DFT results

Formula & Symmetry & System & experiment & Functional & Remark & Result \\
\hline
Cs2SrOsO6 & Fm-3m & - & - & DFT (PBE) & - & density 6.11 g/cm³; cohesive energy 4.71 eV/atom \\
RbOsV2O8 & C2/m & - & - & r2SCAN meta-GGA & - & volume 17 Å³/atom \\
KNiSb & P63/mmc & - & - & r2SCAN+rVV10 & - & energy of formation -0.1 eV/atom \\
Hf3SiO8 & Pmm2 & - & - & DFT (PBEsol) & - & mean electron mass 0.52 m_e \\
hexagonal lanthanum oxysulfide & - & +3% biaxial strain in the (0001) plane & - & PW91 & - & mean electron mass 1.00 m_e \\
tantalum & Im-3m & - & - & revPBE & - & density of states within about 0.2 eV of the Fermi level 1.301 states/eV per atom; mean Fermi velocity 6.109 10⁵ m/s \\
rosiaite-type strontium metaantimonate & - & - & - & PBEsol, fully quasi-harmonic & - & mean linear thermal expansion at 300 K in the full quasi-harmonic approximation by PBEsol 6.2 10⁻⁶/K \\
YAuGe & P63mc & - & - & DFT (PBE) & - & energy of formation -0.9 eV/atom \\
Mg2SbN3 & C2/m & - & - & r2SCAN meta-GGA & - & calculated Kane energy of the transition across the least direct gap 2.72 eV \\
LiMoB4 & P6/mmm & - & - & derived from VASP (r2SCAN) and from harmonic phonons (PBEsol) & - & harmonic heat capacity per volume at 298 K by PBEsol 2.95 MJ/(m³·K) \\
Li2MnCl4 & Fd-3m & - & - & r2SCANh & - & band gap by r2SCANh 5.40 eV; excess of the least direct gap over the band gap by r2SCANh 0.00 eV \\
cubic BAs & F-43m & - & smallest direct gap 4.12 eV (298 K, ellipsometry) & HSE06@PBE & - & calculated smallest direct gap 4.109 eV \\
Nb2RuH & I4/mcm & - & - & r2SCAN meta-GGA & - & density 8.93 g/cm³; cohesive energy 5.57 eV/atom; states at Fermi level 0.689 per eV per atom \\
Rb3Pt2Sc3S10 & Cm & - & - & r2SCAN+rVV10 & - & energy of formation -1.5 eV/atom \\
TmSb & Fm-3m & - & - & r2SCAN+rVV10 & 4f moments left out & net moment 0.0 μB/atom \\
ReSTe & P63mc & free-standing 2D crystal, 2 layers & - & PBE+D3(BJ) & - & cleavage energy 0.7 J/m2 \\